silicon, evaluated at temperature T = 600 K
functional: r²SCAN
phonon thermal conductivity (κ_ph): 67 W/(m K)
lattice thermal conductivity κ_pure of isotopically pure material: 69 W/(m K)
κ_L at 100 nm grain size: 29 W/(m K)
lattice contribution to the thermal diffusivity: 35 mm²/s
C_V/V: 1.93 MJ/(m³ K)
mode-heat-capacity-weighted average anharmonic linewidth as a percentage of frequency: 0.69